We ran HSE06 on neutral V$_{\mathrm{Zr}}$ (site 2 of 2) in HfZr$_{2}$TaSe$_{8}$ (hafnium zirconium tantalum selenide) in P2/m, #10 (24-atom supercell) (remark: doubtful: the cell, or its vacuum, may be too small for this result) and found that its density of states N(E) averaged over approximately E$_{F}$ ± 0.4 eV is 0.270 states/eV per atom.
We ran r2SCAN on Hf$_{2}$GaC (hafnium gallium carbide) in R3m, #160 and found that its density of states N(E) averaged over approximately E$_{F}$ ± 0.4 eV is 0.302 states/eV per atom.
When neutral Ir$_{\mathrm{Zn}}$ (site 3 of 4) in intermetallic IrCuZn$_{6}$ in Pmm2, #25 (32-atom supercell) is calculated with HSE06, the density of states N(E) averaged over approximately E$_{F}$ ± 0.4 eV is 0.273 states/eV per atom.
We ran rMS-RPBEl on V5W3 in Cmmm and found that its density of states N(E) averaged over approximately E$_{F}$ ± 0.4 eV is 1.137 states/eV per atom.
When Zr substituting for Ta in TaCrGaC in P-6m2 (1 in 8) is calculated with HSE12, the density of states N(E) averaged over approximately E$_{F}$ ± 0.4 eV is 0.235 states/eV per atom, the spin polarization ratio near the Fermi energy is 35.88 %, the total spin magnetic moment of the cell is 18.22 Bohr magnetons and the maximum local spin moment is 2.538 Bohr magnetons.
We ran r2SCAN+SOC on Hf$_{4}$InGaC$_{2}$ (hafnium indium gallium carbide) in R$\bar{3}$m, #166 ((2,2) superlattice) and found that its density of states N(E) averaged over approximately E$_{F}$ ± 0.4 eV is 0.275 states/eV per atom.
We ran GFN1-xTB (tight binding) on Pt$_{3}$ZrTeSe$_{7}$ in P3m1, #156 (at 1.5 gigapascals) (remark: doubtful: it relaxed to a cell whose proportions differ from the given one's by over 8%) and found that its density of states N(E) averaged over approximately E$_{F}$ ± 0.4 eV is 0.691 states/eV per atom.
When neutral B$_{\mathrm{i}}$ in intermetallic Mg$_{3}$Zn$_{8}$Ga in Cm, #8 (36-atom supercell) is calculated with HSE06, the density of states N(E) averaged over approximately E$_{F}$ ± 0.4 eV is 0.237 states/eV per atom.
When Ba$_{3}$Sr$_{2}$CaPd$_{3}$Ag$_{3}$ in C2, #5 is calculated with LDA, the density of states N(E) averaged over approximately E$_{F}$ ± 0.4 eV is 0.511 states/eV per atom.
We ran HSE06 on P$_{\mathrm{Se}}$ (site 1 of 2) in MgScSe$_{2}$ (magnesium scandium selenide) in R3m, #160 (substituted fraction x = 1/14) and found that its density of states N(E) averaged over approximately E$_{F}$ ± 0.4 eV is 0.401 states/eV per atom.
When a substitutional silver impurity at the copper site in TbCu4In in #216 (1 out of 16) is calculated with LDA+U, the density of states N(E) averaged over approximately E$_{F}$ ± 0.4 eV is 0.195 states/eV per atom, the spin polarization ratio near the Fermi energy is -6.10 %, the total spin magnetic moment of the cell is 24.08 Bohr magnetons and the maximum local spin moment is 5.936 Bohr magnetons.
When Sr$_{\mathrm{La}}$ in intermetallic La$_{3}$HfBi$_{5}$ in P6$_{3}$/mcm, #193 (substituted fraction x = 1/12) is calculated with HSE06, the density of states N(E) averaged over approximately E$_{F}$ ± 0.4 eV is 0.270 states/eV per atom.
When neutral Nb$_{\mathrm{Te}}$ (site 1 of 2) in NbW$_{3}$Se$_{6}$Te$_{2}$ in P3m1, #156 (36-atom supercell) is calculated with r2SCAN, the density of states N(E) averaged over approximately E$_{F}$ ± 0.4 eV is 0.355 states/eV per atom.
When Sc$_{3}$GeN$_{2}$ in P6$_{3}$/mmc, #194 is calculated with LDA, the density of states N(E) averaged over approximately E$_{F}$ ± 0.4 eV is 0.228 states/eV per atom.
We ran vdW-DF-cx+SOC on BaCaSrFeO$_{6}$ in I$\bar{4}$, #82 (remark: doubtful: the run may have ended in a false, metastable or unconverged electronic or spin state) and found that its density of states N(E) averaged over approximately E$_{F}$ ± 0.4 eV is 0.789 states/eV per atom.
When Re$_{\mathrm{W}}$ (next to 1 S and 5 Se) in TaW$_{3}$S$_{3}$Se$_{5}$ in P1, #1 (substituted fraction x = 1/6) is calculated with rVV10, the density of states N(E) averaged over approximately E$_{F}$ ± 0.4 eV is 0.318 states/eV per atom.